DFT results

We ran r2SCAN on orthorhombic SnBa2GeO6 [P2_12_12_1] and found that its cell volume (40 atoms) is 640.8 Å³. We ran PBEsol on cubic Ca3SiN [Pm-3m] and found that its cell volume is 106.7 Å³ and its number of formula units Z is 1.